r²SCAN run on AlCr₂S₄ [Fd3̄m] finished: asymmetry parameter η of the S EFG tensor = 0.00, S quadrupolar coupling constant CQ (absolute value) = 9.13 MHz, max. NQR freq. (S) = 4.56 MHz
r2SCAN+rVV10 run on Na₂LiNpI₆ [R3] finished: cohesive energy = 3.15 eV/atom, density ρ = 4.71 g/cm³, ΔEf with SOC = -1.358 eV/atom
optB88-vdW run on Mo2GaC MAX phase [P63/mmc], +6.75% shear strain between [1-100] and [11-20] finished: calculated band gap = 0.0 eV; vs measured: unstrained Mo2GaC (MAX phase, P63/mmc): band gap = 0 eV (a metal, no gap)
r2SCAN+rVV10 run on Po₅Te₄I [C2/m], (101̄) facet finished: E_vac − EF = 4.8 eV
r²SCAN run on Ta₃Co₃C [Fd3̄m], neutral V_Co, 32e site (0.2, 0.2, 0.2), under Co-rich conditions finished: formation energy = 2.0 eV
r2SCAN+SOC run on Ca₃BeON₂ [P4/mmm] finished: valence-band spin splitting Δv = 0.00 meV, VB spin-splitting coefficient α = 0.00 eV Å, CB spin splitting = 0.00 meV, coefficient α of the linear-in-k spin splitting in the conduction band = 0.00 eV Å
r²SCAN run on Zr₂PdZn₁₆ [R3m] finished: resistivity–mean free path product along the worst axis = 21.3 ×10⁻¹⁶ Ω m²
revTPSS run on ScIn₂AlN₄ [Cmmm] finished: electron effective mass = 0.15 mₑ